Calculated properties

We ran DFT-r2SCAN on Sr4Mo3O10 (space group I4/mmm) and found that its highest magnetic moment on any atom is 0.81 μB, its μ_0M_s is 0.00 T and its unsigned degree of spin polarisation at E_F is 0.00 %.